Task: estimate the r²SCAN result for Mg6 O8 Si1 [Fm-3m, cubic] (remark: without LO-TO splitting).
Answer: maximum zone-center phonon frequency (no LO-TO splitting) 664 cm^-1

Task: estimate the r²SCAN result for Ta2V6Pd [Immm].
Answer: E_f -0.08 eV/atom

Q: What does r²SCAN+rVV10 give for Cl4 I1 Sb1 [P1, triclinic]?
A: The ΔE_hull is 95 meV/atom, the cohesive energy per atom is 2.31 eV/atom, the theoretical density is 3.17 g/cm³ and the heat of formation with spin-orbit effects included is -0.731 eV/atom.

Task: estimate the r²SCAN result for Mo4 Zr1 [I4/m, tetragonal].
Answer: Zr-site Vzz 3.01 ×10²¹ V/m², Zr-site field-gradient asymmetry parameter 0.00, absolute value of the nuclear quadrupole coupling constant of zirconium 12.8 MHz, maximum zirconium nuclear quadrupole resonance (NQR) frequency 3.84 MHz, Mo-site Vzz 2.97 ×10²¹ V/m² and Mo-site field-gradient asymmetry parameter 0.45